Simulation summary

Q: What does r2SCAN meta-GGA give for Ba3Hf2O7 (I4/mmm)?
A: The total spin moment is 0.00 μB per formula unit.

Q: What does HSE06 hybrid DFT give for Ir2GeSiP2 (Pm)?
A: The total spin moment is 0.00 μB per formula unit.

Task: estimate the HSEsol result for FeCr2Se4 (C2/m) (remark: other calculations of this phase find no net moment).
Answer: total spin moment 10.00 μB per formula unit

Task: estimate the HSE06 hybrid DFT result for Co2Pt3NiCu2 (P-1) (remark: another spin order may be lower).
Answer: total spin moment 5.59 μB per formula unit